DFT results

strontium diarsenate (space group C2/m, #12) was studied in DFT (r2SCAN), where its elastic constant (C11) equals 145 GPa, its elastic constant (C12) equals 44.6 GPa, its elastic constant (C13) equals 54.9 GPa, its elastic constant (C22) equals 103 GPa, its elastic constant (C23) equals 67.5 GPa and its elastic constant (C33) equals 94.1 GPa. Within r²SCAN + spin-orbit coupling, positive charge carriers (holes) in wurtz-stannite Ag<sub>2</sub>CdSiS<sub>4</sub> is found to have a Seebeck coefficient at 900 K (doping 1e+18 per cm³) of 692 μV/K, a Seebeck coefficient at 900 K (doping 1e+19 per cm³) of 495 μV/K, a Seebeck coefficient at 900 K (doping 1e+20 per cm³) of 301 μV/K and a Seebeck coefficient at 900 K (doping 1e+21 per cm³) of 130 μV/K. In the lab, Hf2InC (211 MAX phase, P63/mmc) at ambient pressure shows a resistivity of 55 μΩ cm (300 K). Within DFT (r2SCAN), Hf2InC MAX phase (space group P63/mmc) (at 16 GPa) is found to have a resistivity from phonons at 300 K (in the basal plane) of 7.856 μΩ cm, a resistivity from phonons at 300 K (along c) of 37.93 μΩ cm, an electron-phonon coupling constant λ of 0.163 and an electrons' mean free path at 300 K of 17.28 nm. Within r²SCAN+rVV10, MgSn<sub>2</sub>Se<sub>4</sub> (space group C2/m, #12) is found to have a mean Bader charge (Mg) of 1.67 e, a mean Bader charge (Sn) of 0.91 e and a mean Bader charge (Se) of -0.87 e. Within CHGNet 0.3.0 (machine-learned potential), Sr<sub>3</sub>MoO<sub>6</sub> (space group P2<sub>1</sub>/c, #14) (ε<sub>biax</sub> = +2% in the (100) plane) is found to have an energy relative to the unstrained cell of 4.729 meV/atom and a mean in-plane stress, positive in tension of 2.641 GPa. Mg<sub>4</sub>IrIn<sub>3</sub> (space group P4/mmm, #123) was studied in DFT (r2SCAN), where its interband ε2 (0.5 eV) equals 92, its interband ε2 (0.75 eV) equals 56, its interband ε2 (1 eV) equals 36, its interband ε2 (1.25 eV) equals 39, its interband ε2 (1.5 eV) equals 27 and its interband ε2 (2 eV) equals 16. Within DFT-PBEsol, IrRhZnAl (space group F-43m, #216) (ε<sub>biax</sub> = -1.6% in the (110) plane) is found to have a volume of 13.0 Å³ per atom. Within hybrid DFT (HSE06), Na<sub>3</sub>In<sub>2</sub>Hf<sub>4</sub>N<sub>8</sub>F (space group P-3m1, #164) (temperature: 300) is found to have a lattice thermal conductivity in its best direction at 300 K by the Boltzmann equation in HSE06 of 13.47 W/(m K), a mean lattice thermal conductivity with one isotope of each element at 300 K by the Boltzmann equation in HSE06 of 9.72 W/(m K), a share of the heat-carrying phonons' scattering that is by four-phonon collisions at 300 K by the Boltzmann equation in HSE06 of 9.2 %, a free path beyond which half of the heat is carried at 300 K by the Boltzmann equation in HSE06 of 17.8 nm, a lattice thermal conductivity along a at 300 K by the Boltzmann equation in HSE06 of 13.47 W/(m K) and a lattice thermal conductivity along b at 300 K by the Boltzmann equation in HSE06 of 13.47 W/(m K). Within r²SCAN+rVV10 shifted to the HSE06 gap, Tl2ZrS3 (space group P21/m) is found to have a refractive index at 589 nm (at 31° from c) of 3.30, a refractive index at 589 nm (at 24° from a) of 3.38 and a refractive index at 589 nm (along b) of 3.39. Within hybrid DFT (HSE06), NdPaC<sub>2</sub> (space group I4<sub>1</sub>/amd, #141) is found to have a formation energy of -0.39 eV per atom. Within DFT (r2SCAN), the (111) surface plane of Mn<sub>2</sub>VGa (space group Fm-3m, #225) (Mn termination above Ga) is found to have a work function of 3.29 eV. Within Ziman's formula (on r²SCAN's electron-phonon coupling, with PBEsol's spin-orbit correction), ScZr<sub>2</sub>Sb (space group Cmcm, #63) is found to have a rise of the phonon-limited resistivity with temperature at 300 K of 0.358 % per K. NpRh<sub>3</sub>H (space group Pm-3m, #221) was studied in DFT (r2SCAN), where its sizes of spin moments (with spin-orbit coupling, Np) equals 2.70 μB and its net spin moment (with spin-orbit coupling) equals 0.00 μB per formula unit. TaCrSi<sub>2</sub> (space group Pbam, #55) was studied in DFT (r2SCAN), where its states at the Fermi level equals 0.55 per eV per atom. Within r²SCAN+rVV10, Ti<sub>2</sub>HgCl<sub>4</sub> (space group C2/m, #12) (under 2 GPa) is found to have a lowest optical phonon at the zone centre (negative if imaginary) of 17.90 cm⁻¹. LiGaSiO4 (space group R3) was studied in DFT (r2SCAN), where its formation energy equals -2.60 eV per atom.